| Formula | Space group | System | Functional | Result |
|---|---|---|---|---|
| Y₅Ga₂Sn₂ | Cmce | - | r2SCAN meta-GGA | formation enthalpy -0.77 eV atom⁻¹ |
| La₃SnO₃ | C2/m | Ga_Sn defect, 1 of 4 replaced | r2SCAN meta-GGA | lattice parameter a 14.58 Å; lattice parameter b 3.998 Å; c-axis lattice parameter 12.59 Å; average nearest-neighbor distance at the 21-coordinate dopant site 3.858 Å; atomic volume change ΔΩ/Ω_0 -0.975 % |